orthorhombic Ta$_2$Nb$_3$Fe in Cmmm, orthorhombic by DFT (r2SCAN) (remark: metallic, and in good metals electrons carry most of the heat) -> ratio of bulk to shear moduli (K/G) 3.59, longitudinal sound velocity v$_L$ 4.59 km s⁻¹, v$_t$ 2.07 km s⁻¹, average speed of sound 2.33 km s⁻¹, Debye temperature 271 K, glass limit of κ$_{lat}$ 0.74 W/m-K
ZnF$_2$(100)/GaAs(110) by r2SCAN+rVV10 with HSE06 band edges -> valence band offset ΔE$_v$ (positive if lower in the substrate) -4.85 eV, conduction band offset ΔE$_c$ (positive if lower in the substrate) 0.00100 eV
ZrSiO4 in I41/amd, F on O's site next to a vacancy of Si by hybrid DFT (HSE06) (remark: F_O–v_Si(+1) can rearrange into a lower defect; the host may rearrange around F_O–v_Si(+1); F_O–v_Si can rearrange into a lower defect) -> magnetic moment (q = +1) 2 μ_B
TaW3 in P2/m by DFT (r2SCAN) -> √⟨u_a²⟩ of Ta at 298 K 0.046 Å, √⟨u_b²⟩ of Ta at 298 K 0.047 Å, rms thermal displacement of Ta atoms parallel to c at 298 K 0.047 Å, √⟨u_a²⟩ of W at 298 K 0.048 Å, √⟨u_b²⟩ of W at 298 K 0.047 Å, rms thermal displacement of W atoms parallel to c at 298 K 0.047 Å
YSc2InN4 in I4/mmm by DFT (PBEsol) -> arithmetic mean of the Voigt and Reuss shear moduli 122.2 GPa, Hill-averaged Young's modulus 301.8 GPa, c$_{11}$ 341.5 GPa, c$_{12}$ 100.5 GPa, c$_{13}$ 120.3 GPa
EuPd2(SO4)4 in C2/m by DFT (r2SCAN) -> Eu 5d partial density of states at the Fermi level per eV per Eu atom 0.005, Eu 4f partial density of states at the Fermi level per eV per Eu atom 4.95, Pd 4d partial density of states at the Fermi level per eV per Pd atom 1.19, S 3p partial density of states at the Fermi level per eV per S atom 0.006, O 2p partial density of states at the Fermi level per eV per O atom 0.15
monoclinic Lu$_3$Cu$_2$AgO$_6$ in C2/m, monoclinic by r2SCAN+rVV10 (remark: doubtful) -> m$_h$* (harmonic average over directions) 4.486 m_0
orthorhombic GaMo$_4$Se$_8$ in Imm2, orthorhombic by DFT (r2SCAN) -> gallium electric field gradient (V$_{zz}$) 0.48 ×10²¹ V/m², (V$_{xx}$ − V$_{yy}$)/V$_{zz}$ at the Ga site 0.39, magnitude of the Ga quadrupole coupling constant 1.98 MHz, highest nuclear quadrupole resonance frequency of gallium 1.01 MHz
Ga4SnO8 in C2/m, (20-1) surface by the study of adsorption in HSE06+D4 (starting from r2SCAN's structures) -> ΔE$_{ads}$(OH) at the HSE06-D4 level 1.57 eV
cubic ordered Hf$_{0.5}$Zr$_{0.5}$Fe$_2$ in F$\bar{4}$3m, cubic, -1% [001] uniaxial strain by DFT (LDA) -> mean density of states in a window of roughly ±0.2 eV centred on E$_F$ 1.383 states/eV per atom, spin polarisation of the electronic states near the Fermi level -22.85 %, highest spin magnetic moment among all atomic sites 1.098 μ_B
monoclinic Ba$_2$SiSe$_4$ in P2$_1$/m, monoclinic, Br on the Se site, 2e Wyckoff site, (x, y, z) = (0.64, 0.25, 0.95) by r2SCAN+rVV10 with HSE06 band edges -> emission FWHM at room temperature for hole capture in charge state 0 0.59 eV
Pd8In2Sn in C2/m by DFT (r2SCAN) -> tin 5s occupation number per atom 1.3, centre of gravity of the occupied Sn 5s states with respect to the Fermi energy -8.17 eV, tin 5p occupation number per atom 2.5, centre of gravity of the occupied Sn 5p states with respect to the Fermi energy -4.07 eV